Calculated properties

AcIrSbO [P4/nmm]; r2SCAN; field gradient Vzz (O) 0.94 ×10²¹ V/m²; field gradient's asymmetry (O) 0.00; quadrupole coupling size (O) 0.584 MHz; highest NQR line (O) 0.175 MHz
ordered Mg0.5Zn0.5Se0.5S0.5 [P3m1], S monovacancy, in the growth that favours it most; r²SCAN with HSE06 band edges (remark: further charges may be stable); formation energy with Fermi level at valence band top (charge +2) -1.92 eV; formation energy with Fermi level at valence band top (charge 0) 2.15 eV
ordered Ba0.5Sr0.5F [R-3m]; r2SCAN (remark: without LO-TO splitting); highest zone-center phonon frequency 282 cm-1
B5N3As2 [Cm], -2% biaxial strain in the (001) plane; r2SCAN; lattice constant a 9.363 Å; lattice constant b 2.849 Å; lattice constant c 7.169 Å; density 4.855 g/cm³; mean distance to the nearest neighbour 1.662 Å; shortest distance from As to its first shell of neighbours 1.936 Å
Na-Bi compound Na4Bi3 [Immm]; vdW-DF3-opt2; volume 28 Å³/atom
Bi2O2(TeO3) [Aem2], Pm on Bi's site, site 8d at 0.11 0.09 0.47, in the growth that favours it most; r²SCAN+rVV10 with HSE06 band edges; formation energy with Fermi level at valence band top (charge +3) -1.34 eV; formation energy with Fermi level at valence band top (charge 0) -0.04 eV
Pd2AgSn [P4/mmm]; PBEsol; volume 16 Å³/atom
Ba2NiTe4O10Cl2 [P-1], at 600 K; r²SCAN+U; cubic forces at classical thermal displacements percent of harmonic 22; four phonon percent of heat carrying phonons scattering 16; tunnelling percent of conductivity 39